Simulation summary

Q: What does DFT-r2SCAN give for LiO5SiTa (P21/c, No. 14)?
A: The stiffness coefficient c46 is 1.2 GPa.

Q: What does DFT-r2SCAN give for LuPb3 (Pm-3m, No. 221) (remark: elastically unstable)?
A: The stiffness coefficient c11 is 51.0 GPa, the stiffness coefficient c12 is 57.8 GPa and the stiffness coefficient c44 is 15.3 GPa.

Task: estimate the DFT-r2SCAN result for C14 zirconium dialuminide.
Answer: stiffness coefficient c11 261 GPa, stiffness coefficient c12 49.5 GPa, stiffness coefficient c13 59.1 GPa, stiffness coefficient c33 239 GPa and stiffness coefficient c44 96.7 GPa

Q: What does DFT-r2SCAN give for kusachiite (copper bismuth oxide)?
A: The stiffness coefficient c11 is 92.5 GPa, the stiffness coefficient c12 is 57.4 GPa, the stiffness coefficient c13 is 36.0 GPa, the stiffness coefficient c33 is 109 GPa, the stiffness coefficient c44 is 19.2 GPa and the stiffness coefficient c66 is 63.0 GPa.

Task: estimate the DFT-r2SCAN result for C3Cr2Sc2 (C2/m, No. 12).
Answer: stiffness coefficient c44 81.7 GPa, stiffness coefficient c55 82.7 GPa, stiffness coefficient c66 108 GPa, stiffness coefficient c15 -17.3 GPa, stiffness coefficient c25 15.9 GPa and stiffness coefficient c35 14.1 GPa

Task: estimate the DFT-r2SCAN result for In2PdRh2ZnZr3 (Amm2, No. 38).
Answer: stiffness coefficient c11 152 GPa, stiffness coefficient c12 118 GPa, stiffness coefficient c13 117 GPa, stiffness coefficient c22 200 GPa, stiffness coefficient c23 110 GPa and stiffness coefficient c33 214 GPa

Q: What does DFT-r2SCAN give for Al11LaNi (C2/m, No. 12)?
A: The stiffness coefficient c44 is 57.5 GPa, the stiffness coefficient c55 is 38.7 GPa, the stiffness coefficient c66 is 44.9 GPa, the stiffness coefficient c15 is -1.8 GPa, the stiffness coefficient c25 is -10.3 GPa and the stiffness coefficient c35 is 3.6 GPa.

Task: estimate the DFT-r2SCAN result for IrO12Sc6 (R-3, No. 148).
Answer: stiffness coefficient c15 11.7 GPa

Q: What does DFT-r2SCAN give for Cu3(P2O7)2 (P-1)?
A: The stiffness coefficient c24 is 1.3 GPa, the stiffness coefficient c25 is -11.3 GPa, the stiffness coefficient c26 is 10.9 GPa, the stiffness coefficient c34 is 19.9 GPa, the stiffness coefficient c35 is -25.7 GPa and the stiffness coefficient c36 is -8.4 GPa.

Q: What does DFT-r2SCAN give for F6PdSr2 (Cmce, No. 64)?
A: The stiffness coefficient c44 is 32.9 GPa, the stiffness coefficient c55 is 27.2 GPa and the stiffness coefficient c66 is 27.4 GPa.

Task: estimate the DFT-r2SCAN result for O7P2Ru (P-1, No. 2).
Answer: stiffness coefficient c24 3.0 GPa, stiffness coefficient c25 17.4 GPa, stiffness coefficient c26 -25.4 GPa, stiffness coefficient c34 4.0 GPa, stiffness coefficient c35 -7.5 GPa and stiffness coefficient c36 -32.7 GPa

Task: estimate the r2SCAN+U result for MgCrF5 (C2/c) (remark: elastically unstable).
Answer: stiffness coefficient c46 21.6 GPa

Q: What does r2SCAN+rVV10 give for C6H8N10 (P21/c, No. 14)?
A: The stiffness coefficient c44 is 12.9 GPa, the stiffness coefficient c55 is 16.8 GPa, the stiffness coefficient c66 is 36.7 GPa, the stiffness coefficient c15 is 16.1 GPa, the stiffness coefficient c25 is 8.1 GPa and the stiffness coefficient c35 is 11.6 GPa.

Task: estimate the DFT-r2SCAN result for Fe6Pd5Pt (Immm).
Answer: stiffness coefficient c44 96.6 GPa, stiffness coefficient c55 120 GPa and stiffness coefficient c66 94.6 GPa

Task: estimate the DFT-r2SCAN result for monoclinic Gd2O6W.
Answer: stiffness coefficient c46 12.2 GPa

Task: estimate the DFT-r2SCAN result for Al4GaMg (Cmmm, No. 65).
Answer: stiffness coefficient c44 28.7 GPa, stiffness coefficient c55 43.8 GPa and stiffness coefficient c66 37.1 GPa

Task: estimate the DFT-r2SCAN result for Ca2InNi7P3 (I-4m2, No. 119).
Answer: stiffness coefficient c11 220 GPa, stiffness coefficient c12 67.4 GPa, stiffness coefficient c13 117 GPa, stiffness coefficient c33 195 GPa, stiffness coefficient c44 71.6 GPa and stiffness coefficient c66 40.3 GPa

Task: estimate the DFT-r2SCAN result for CaGaInIr (C2/m, No. 12).
Answer: stiffness coefficient c46 3.9 GPa

Q: What does DFT-r2SCAN give for AgPd6V (P4/mmm, No. 123)?
A: The stiffness coefficient c11 is 210 GPa, the stiffness coefficient c12 is 159 GPa, the stiffness coefficient c13 is 147 GPa, the stiffness coefficient c33 is 213 GPa, the stiffness coefficient c44 is 83.3 GPa and the stiffness coefficient c66 is 96.2 GPa.

Q: What does DFT-r2SCAN give for Ga16Ru7Zr6 (Fm-3m, No. 225)?
A: The stiffness coefficient c11 is 195 GPa, the stiffness coefficient c12 is 128 GPa and the stiffness coefficient c44 is 97.7 GPa.

Q: What does DFT-r2SCAN give for AgF8Sr2Zn (P-1, No. 2)?
A: The stiffness coefficient c24 is -13.0 GPa, the stiffness coefficient c25 is 4.0 GPa, the stiffness coefficient c26 is -8.8 GPa, the stiffness coefficient c34 is -10.3 GPa, the stiffness coefficient c35 is 1.5 GPa and the stiffness coefficient c36 is -5.1 GPa.

Q: What does r2SCAN+rVV10 give for Ba2GeS2Te2 (P21/m, No. 11)?
A: The stiffness coefficient c11 is 49.9 GPa, the stiffness coefficient c12 is 19.8 GPa, the stiffness coefficient c13 is 21.9 GPa, the stiffness coefficient c22 is 61.0 GPa, the stiffness coefficient c23 is 18.3 GPa and the stiffness coefficient c33 is 56.1 GPa.

Task: estimate the r2SCAN+U+rVV10 result for H7N2O5PV (P21, No. 4).
Answer: stiffness coefficient c46 10.5 GPa

Task: estimate the DFT-r2SCAN result for Ti6CS2 (C2/m).
Answer: stiffness coefficient c44 116 GPa, stiffness coefficient c55 99.7 GPa, stiffness coefficient c66 120 GPa, stiffness coefficient c15 7.1 GPa, stiffness coefficient c25 1.2 GPa and stiffness coefficient c35 -8.0 GPa

Q: What does r2SCAN+rVV10 give for PdSe3Si (C2/m, No. 12)?
A: The stiffness coefficient c11 is 33.3 GPa, the stiffness coefficient c12 is 10.3 GPa, the stiffness coefficient c13 is 13.1 GPa, the stiffness coefficient c22 is 129 GPa, the stiffness coefficient c23 is 16.7 GPa and the stiffness coefficient c33 is 28.5 GPa.

Task: estimate the DFT-r2SCAN result for Ag3Ca2In2 (C2/m, No. 12).
Answer: stiffness coefficient c46 2.7 GPa

Task: estimate the DFT-r2SCAN result for GaGdMg (P-62m, No. 189).
Answer: stiffness coefficient c11 115 GPa, stiffness coefficient c12 27.4 GPa, stiffness coefficient c13 40.4 GPa, stiffness coefficient c33 111 GPa and stiffness coefficient c44 65.1 GPa

Task: estimate the DFT-r2SCAN result for Co4La3Ni2 (C2/m, No. 12).
Answer: stiffness coefficient c11 113 GPa, stiffness coefficient c12 66.8 GPa, stiffness coefficient c13 66.8 GPa, stiffness coefficient c22 137 GPa, stiffness coefficient c23 70.5 GPa and stiffness coefficient c33 118 GPa

Task: estimate the DFT-r2SCAN result for Au4Ca3 (R-3, No. 148).
Answer: stiffness coefficient c11 81.1 GPa, stiffness coefficient c12 45.5 GPa, stiffness coefficient c13 50.5 GPa, stiffness coefficient c33 70.9 GPa, stiffness coefficient c44 22.9 GPa and stiffness coefficient c14 -1.5 GPa

Q: What does DFT-r2SCAN give for beta-strontium disilicide (I41/amd, No. 141)?
A: The stiffness coefficient c11 is 93.4 GPa, the stiffness coefficient c12 is 35.1 GPa, the stiffness coefficient c13 is 27.3 GPa, the stiffness coefficient c33 is 166 GPa, the stiffness coefficient c44 is 41.5 GPa and the stiffness coefficient c66 is 45.0 GPa.

Q: What does r2SCAN+rVV10 give for AlCa2Ir (R3m, No. 160)?
A: The stiffness coefficient c11 is 84.5 GPa, the stiffness coefficient c12 is 55.3 GPa, the stiffness coefficient c13 is 18.4 GPa, the stiffness coefficient c33 is 28.2 GPa, the stiffness coefficient c44 is 8.5 GPa and the stiffness coefficient c14 is 4.0 GPa.

Task: estimate the DFT-r2SCAN result for Rh6Ga5 (Immm).
Answer: stiffness coefficient c11 321 GPa, stiffness coefficient c12 136 GPa, stiffness coefficient c13 136 GPa, stiffness coefficient c22 305 GPa, stiffness coefficient c23 133 GPa and stiffness coefficient c33 306 GPa